Simulation summary

compound, space group, theory, remark, result
KSe8, I-4m2, SevenNet-0 (machine-learned potential), -, unit cell volume 651.9 Å³; number of formula units Z 2
Sc2GaS, P6_3/mmc, r2SCAN, -, unit cell volume 155.6 Å³; number of atoms in the cell 8
InCuBr3, P21/c, PBEsol, -, unit cell volume (20 atoms) 492.2 Å³
BaSrLaRuO6, F-43m, MACE-MPA-0 (machine-learned potential), not the ground state, unit cell volume (Z = 4) 636.2 Å³
BaCaNi4P4, P4/mmm, r2SCAN, -, unit cell volume 162.7 Å³; number of atoms in the cell 10
MgZnSiGeP4, I-4, SCAN+rVV10, -, unit cell volume 323.0 Å³; number of formula units Z 2
Rh3Co4Ru, Cm, PET-OMat-S (machine-learned potential), -, unit cell volume 198.6 Å³; number of formula units Z 2; volume per atom 12.41 Å³
LaMoAl4, Pmma, PET-OMat-S (machine-learned potential), -, unit cell volume (Z = 2) 240.7 Å³
Hf2SnC, R3m, PBEsol, -, unit cell volume (hexagonal axes) 203.7 Å³; number of formula units Z 3; volume per atom 16.98 Å³
Mn5Pd, P-62m, OFR2, -, unit cell volume (Z = 1) 66.15 Å³
ThUCoRu5, P4/mmm, PBE, -, unit cell volume 130.3 Å³; number of formula units Z 1
SrVN2, P2_1/c, SevenNet-l3i5 (machine-learned potential), -, unit cell volume (16 atoms) 245.5 Å³; volume per atom 15.34 Å³